At the r2SCAN+rVV10 level, tetragonal MoO2(100)/Si2CN4(100) shows a shortest interfacial contact distance of 1.62 Å and a potential step due to the interface dipole of -0.49 eV.
At the r²SCAN level, Ba3InLaO6 (space group R-3c) shows a principal component of the electric field gradient at the barium site of 8.41 ×10²¹ V/m², a quadrupole asymmetry parameter for barium of 0.28, an absolute value of eQV_zz/h at the barium nucleus of 48.0 MHz, a highest pure quadrupole resonance frequency of barium of 24.3 MHz, a principal component of the electric field gradient at the lanthanum site of -31.7 ×10²¹ V/m² and a quadrupole asymmetry parameter for lanthanum of 0.00.
At the r²SCAN level, GeZnZr (space group Pnma) shows a density of states at the Fermi level of 0.13 per eV per atom.
At the r²SCAN level, Al4Ga2Zn (space group R-3m) shows a nearest-neighbour bond length d(Zn–Al) of 2.74 Å, an Al–Al nearest-neighbor distance of 2.81 Å and a nearest-neighbour bond length d(Ga–Al) of 2.82 Å.